formula & space group & theory & result \\
\hline
Ti$_3$MoAl$_2$ & No. 164 & PET-MAD-S 1.6 (machine-learned potential) & unit-cell volume 95.53 Å³; number of atoms in the cell 6 \\
RbNi$_6$O$_{11}$ & No. 157 & r2SCAN+rVV10 & unit-cell volume 220.5 Å³; number of formula units Z 1 \\
Gd$_4$Ti$_3$O$_{12}$ & No. 14 & r2SCAN meta-GGA & unit-cell volume 465.1 Å³; number of atoms in the cell 38; volume per atom 12.24 Å³ \\
TlAsO$_2$ & No. 57 & r2SCAN meta-GGA & unit-cell volume (Z = 4) 323.0 Å³ \\
LiGeSbSe3 & P3m1 & r2SCAN+rVV10 & unit-cell volume (Z = 1) 137.0 Å³; volume per atom 22.83 Å³ \\
SrClI & No. 216 & GGA-PBEsol & unit-cell volume (Z = 4) 417.5 Å³ \\
SrMgAu$_5$ & No. 119 & PET-OMAD-S (machine-learned potential) & unit-cell volume 272.8 Å³; number of atoms in the cell 14; volume per atom 19.49 Å³ \\
RbHfF$_5$ & No. 63 & r2SCAN meta-GGA & unit-cell volume (28 atoms) 523.0 Å³ \\
RuTi$_2$ & No. 139 & GGA-PBEsol & unit-cell volume 88.47 Å³; number of formula units Z 2 \\
Mg9Ni8O18 & P321 & r2SCAN+U & unit-cell volume 653.8 Å³; number of formula units Z 2; volume per atom 9.340 Å³ \\
WO$_2$ & No. 225 & r2SCAN+D3(BJ) & unit-cell volume 118.2 Å³; number of formula units Z 4; volume per atom 9.851 Å³ \\
Ni$_4$CuSn$_2$Sb & No. 139 & SOGGA11 & unit-cell volume (16 atoms) 285.0 Å³ \\